Calculated properties

| crystal | symmetry | case | functional | result |
|---|---|---|---|---|
| monoclinic ordered AgGaSe0.5S1.5 | #5 | neutral Ag-site vacancy (V_Ag) | r2SCAN+rVV10 | change in total supercell magnetisation on introducing a vacancy 0.00 μB |
| triclinic As2Ba2O7 | #2 | - | r²SCAN | bandgap pressure coefficient α_P 62.4 meV/GPa; calculated slope of E_g versus the natural logarithm of volume -2.58 eV; calculated slope of the minimum direct gap vs. ln(V/V_0) -2.72 eV; bulk modulus under hydrostatic loading 41.3 GPa |
| rhombohedral magnesium yttrium hafnium oxide MgY2HfO6 | #146 | - | WC | calculated VBM–CBM gap 4.76 eV |
| Nb3Si5C8 | P3m1 | at 6 GPa | PET-OMat-S (machine-learned potential) | volume 11.6 Å3/atom |